Computed values

According to r2SCAN meta-GGA, Ag2InCrF7 (space group Imma) (remark: another spin order may be lower) has a magnetic moment of 3.77 μB per formula unit. According to r2SCAN+rVV10, Zn2I3Br (space group C2) has a net moment per formula unit of 0.00 μB. According to LDA+U, NdN (space group Fm-3m, #225) (remark: other calculations of this phase find no net moment) has a net moment of 2.99 μB/formula unit. At the r2SCAN meta-GGA level, BaAs2O6 (space group C2/c, #15) shows a total spin moment of 0.00 μB per formula unit. According to r2SCAN meta-GGA, Y9Mg4Ru (space group P63/mmc, #194) has a total magnetic moment of 1.21 μB/formula unit. At the DFT (PBE) level, ScCuCo2S4 (space group P4/mmm, #123) (remark: another spin order may be lower) shows a magnetic moment per formula unit of 1.19 μB. At the r2SCAN meta-GGA level, K4Ru2H7P4O18 (space group P21/c) shows a total spin moment per formula unit of 3.00 μB. At the HISS level, Fe4Co5 (space group I4/mmm) (remark: doubtful: the cell isn't fully relaxed) shows a total magnetic moment of 22.19 μB/formula unit. According to r2SCAN meta-GGA, Sc2RhO5 (space group P2/c, #13) has a total spin moment per formula unit of 0.00 μB. At the r2SCAN meta-GGA level, TiB (space group Cmcm) shows a magnetic moment of 0.00 μB per formula unit. At the r2SCAN meta-GGA level, Li2CoO2 (space group P-3m1, #164) shows a magnetic moment per formula unit of 0.00 μB. At the r2SCAN meta-GGA level, Sr7Ir4O15 (space group P21, #4) shows a total magnetic moment of 0.00 μB/formula unit. According to r2SCAN meta-GGA, Mg11Cd6InSe6S12 (space group P1) has a magnetic moment per formula unit of 0.00 μB. At the r2SCAN meta-GGA level, PbS (space group Pm-3m) shows a magnetic moment of 0.00 μB per formula unit. According to HSE06 hybrid DFT, LiCrSe2 (space group R-3m, #166) (remark: other calculations of this phase find no net moment) has a total magnetic moment of 3.0 μB/formula unit. According to r2SCAN+rVV10, Cs2NaBiBr6 (space group Fm-3m, #225) has a magnetic moment per formula unit of 0.00 μB. At the r2SCAN meta-GGA level, Fe3Pd3Pt2Ni2 (space group Pm) (remark: another spin order may be lower) shows a magnetic moment per formula unit of 12.46 μB. According to r2SCAN meta-GGA, Mg2Pt2Ga (space group Immm, #71) has a total magnetic moment of 0.00 μB per formula unit. At the r2SCAN+U level, CrMoO4 (space group Pc, #7) shows a magnetic moment of 4.00 μB per formula unit. At the r2SCAN+U+rVV10 level, Sr2CuO2I2 (space group I4/mmm, #139) shows a magnetic moment per formula unit of 0.00 μB. According to r2SCAN meta-GGA, Zr4Se (space group P2/c, #13) has a total spin moment of 0.00 μB per formula unit. According to DFT (PBEsol), CoAuAgIn (space group I-4m2, #119) has a total magnetic moment per formula unit of 0.00 Bohr magnetons. According to WC, HoPtBi (space group F-43m) (remark: not the ground state) has a magnetic moment of 3.79 μB/formula unit. According to r2SCAN+rVV10, Li2ThI6 (space group P321, #150) has a total magnetic moment of 0.00 μB per formula unit. At the r2SCAN+U level, ZnCr2TiO6 (space group R3, #146) shows a total magnetic moment per formula unit of 6.0 μB. According to HISS, HgMn4S2Te3 (space group R3m, #160) (remark: not the ground state) has a total magnetic moment per formula unit of 20.0 μB. At the r2SCAN meta-GGA level, MgAl4GeN6 (space group Pmn21, #31) shows a total magnetic moment per formula unit of 0.00 Bohr magnetons. At the r2SCAN+rVV10 level, Mo2AsTe4 (space group P-3m1, #164) shows a magnetic moment of 0.00 μB per formula unit. At the r2SCAN+rVV10 level, Hf2ReN5 (space group Pnnm, #58) shows a magnetic moment per formula unit of 0.00 μB. According to r2SCAN meta-GGA, Gd2Co3Ga (space group R-3m) has a magnetic moment of 10.51 μB/formula unit. According to HSEsol, Zn3WN4 (space group Pmn21) has a total magnetic moment of 0.00 μB/formula unit. At the r2SCAN meta-GGA level, K3MgIr2O9 (space group P63/mmc, #194) shows a net moment of 0.00 μB/formula unit.